{"compound": "CsAuI2Cl2", "space_group": "P21/c", "method": "r²SCAN+rVV10", "E above hull [meV/atom]": 79, "cohesive energy [eV/atom]": 2.57, "volumetric mass density [g/cm³]": 4.46, "DFT+SOC formation energy [eV/atom]": -0.884}
{"compound": "Cm2GeCl2", "space_group": "P-3m1", "method": "r²SCAN+rVV10", "E above hull [meV/atom]": 9, "cohesive energy [eV/atom]": 4.77, "volumetric mass density [g/cm³]": 7.71, "total moment μ_tot [μB per formula unit]": 0.00, "DFT+SOC formation energy [eV/atom]": -1.746}
{"compound": "Bi2Cs4Hg2Zn", "space_group": "C2/m", "method": "r²SCAN+rVV10", "E above hull [meV/atom]": 55, "cohesive energy [eV/atom]": 1.64, "volumetric mass density [g/cm³]": 5.90, "DFT+SOC formation energy [eV/atom]": -0.373}
{"compound": "As2BaGe2", "space_group": "P42mc", "method": "r²SCAN+rVV10", "E above hull [meV/atom]": 0.0, "cohesive energy [eV/atom]": 3.93, "volumetric mass density [g/cm³]": 5.43, "experiment": "density 5.37 g/cm³ (single crystal, measured density)"}
{"compound": "Nowotny–Juza AsLiZn", "method": "r2SCAN", "E above hull [meV/atom]": 0.0, "cohesive energy [eV/atom]": 2.60, "volumetric mass density [g/cm³]": 4.75, "experiment": "density 4.58 g/cm³ (zincblende)"}
{"compound": "B3 BeS", "method": "r2SCAN", "E above hull [meV/atom]": 0.0, "cohesive energy [eV/atom]": 4.60, "volumetric mass density [g/cm³]": 2.36, "experiment": "cohesive energy 824 kJ/mol (heats of formation), density 2.36 g/cm³ (cubic, 298 K)"}
{"compound": "CrFeNiO4 spinel", "space_group": "P4122", "method": "r²SCAN+U", "E above hull [meV/atom]": 0.0, "volumetric mass density [g/cm³]": 5.33}
{"compound": "PuP2IO8", "space_group": "C2/m", "method": "r²SCAN+U", "E above hull [meV/atom]": 66, "volumetric mass density [g/cm³]": 4.03}
{"compound": "Na2AgPbCl8", "space_group": "P-1", "method": "r²SCAN+rVV10", "E above hull [meV/atom]": 59, "cohesive energy [eV/atom]": 2.79, "volumetric mass density [g/cm³]": 3.49, "DFT+SOC formation energy [eV/atom]": -1.183}
{"compound": "Ca2Li3O6Ru", "space_group": "C2/m", "method": "r2SCAN", "E above hull [meV/atom]": 35, "cohesive energy [eV/atom]": 4.93, "volumetric mass density [g/cm³]": 3.71}
{"compound": "LaO4SrV", "space_group": "I4mm", "method": "r²SCAN+U", "E above hull [meV/atom]": 0.0, "volumetric mass density [g/cm³]": 5.98}
{"compound": "Ca2S4Zr", "space_group": "Pbam", "method": "r2SCAN", "E above hull [meV/atom]": 23, "cohesive energy [eV/atom]": 5.25, "volumetric mass density [g/cm³]": 3.11}
{"compound": "Cs3Li2Br3Cl2", "space_group": "I4/mmm", "method": "r²SCAN+rVV10", "E above hull [meV/atom]": 36, "cohesive energy [eV/atom]": 3.31, "volumetric mass density [g/cm³]": 3.60}
{"compound": "α-AlBaCaF7", "method": "r2SCAN", "E above hull [meV/atom]": 0.0, "cohesive energy [eV/atom]": 5.51, "volumetric mass density [g/cm³]": 4.16}
{"compound": "Li2Na2O6Os", "space_group": "P-31m", "method": "r2SCAN", "E above hull [meV/atom]": 11, "cohesive energy [eV/atom]": 4.38, "volumetric mass density [g/cm³]": 4.93, "DFT+SOC formation energy [eV/atom]": -1.611}
{"compound": "PaRb2Se6U2", "space_group": "C2/m", "method": "r²SCAN+rVV10", "E above hull [meV/atom]": 17, "cohesive energy [eV/atom]": 4.96, "volumetric mass density [g/cm³]": 5.97, "DFT+SOC formation energy [eV/atom]": -1.604}
{"compound": "NaTlGaI3", "space_group": "P21/m", "method": "r²SCAN+rVV10", "E above hull [meV/atom]": 67, "cohesive energy [eV/atom]": 2.63, "volumetric mass density [g/cm³]": 5.17, "DFT+SOC formation energy [eV/atom]": -0.776}
{"compound": "Rb2AgVBr6", "space_group": "C2/m", "method": "r²SCAN+U+rVV10", "E above hull [meV/atom]": 12, "volumetric mass density [g/cm³]": 4.36}
{"compound": "Sr3PdAs2", "space_group": "Pnma", "method": "r²SCAN+rVV10", "E above hull [meV/atom]": 7, "cohesive energy [eV/atom]": 3.93, "volumetric mass density [g/cm³]": 5.22}
{"compound": "C18H16N2O2S2", "space_group": "P-1", "method": "r²SCAN+rVV10", "E above hull [meV/atom]": 226, "cohesive energy [eV/atom]": 5.01, "volumetric mass density [g/cm³]": 1.53}
{"compound": "ordered Cs0.5K0.5C2N3", "space_group": "C2/c", "method": "r2SCAN", "E above hull [meV/atom]": 124, "cohesive energy [eV/atom]": 5.19, "volumetric mass density [g/cm³]": 2.27}
{"compound": "C6H14Cl4N4", "space_group": "Pnnm", "method": "r²SCAN+rVV10", "E above hull [meV/atom]": 131, "cohesive energy [eV/atom]": 4.10, "volumetric mass density [g/cm³]": 1.68}
{"compound": "LiNpVO6", "space_group": "P-1", "method": "r²SCAN+U", "E above hull [meV/atom]": 0.0, "volumetric mass density [g/cm³]": 4.99}
{"compound": "Pm3TmS6", "space_group": "R-3", "method": "r²SCAN+rVV10", "remark": "4f levels left out", "E above hull [meV/atom]": 55, "volumetric mass density [g/cm³]": 4.94}
{"compound": "Cr4MnTe8Zn", "space_group": "F-43m", "method": "r²SCAN+rVV10", "E above hull [meV/atom]": 0.0, "cohesive energy [eV/atom]": 3.36, "volumetric mass density [g/cm³]": 6.04, "DFT+SOC formation energy [eV/atom]": -0.479}
{"compound": "Ag4AuBr5", "space_group": "R3m", "method": "r²SCAN+rVV10", "E above hull [meV/atom]": 136, "cohesive energy [eV/atom]": 2.63, "volumetric mass density [g/cm³]": 5.90, "DFT+SOC formation energy [eV/atom]": -0.229}
{"compound": "Cs2YPuO6", "space_group": "Fm-3m", "method": "r2SCAN", "E above hull [meV/atom]": 55, "cohesive energy [eV/atom]": 5.22, "volumetric mass density [g/cm³]": 6.96, "DFT+SOC formation energy [eV/atom]": -2.702}
{"compound": "Cs4Np3O17Si4", "space_group": "C2/m", "method": "r2SCAN", "E above hull [meV/atom]": 14, "cohesive energy [eV/atom]": 5.97, "volumetric mass density [g/cm³]": 5.46, "DFT+SOC formation energy [eV/atom]": -3.031}
{"compound": "TmBiCl6", "space_group": "C2", "method": "r²SCAN+rVV10", "remark": "4f levels left out", "E above hull [meV/atom]": 12, "volumetric mass density [g/cm³]": 4.11, "DFT+SOC formation energy [eV/atom]": -1.899}
{"compound": "Ag2GeSe4Sr", "space_group": "Pmn21", "method": "r²SCAN+rVV10", "E above hull [meV/atom]": 62, "cohesive energy [eV/atom]": 3.62, "volumetric mass density [g/cm³]": 5.34}
{"compound": "Ag2BGaS4", "space_group": "I-4", "method": "r2SCAN", "E above hull [meV/atom]": 20, "cohesive energy [eV/atom]": 3.81, "volumetric mass density [g/cm³]": 4.69}
{"compound": "Ba6F26Zn7", "space_group": "C2/m", "method": "r2SCAN", "E above hull [meV/atom]": 0.0, "cohesive energy [eV/atom]": 4.51, "volumetric mass density [g/cm³]": 5.36}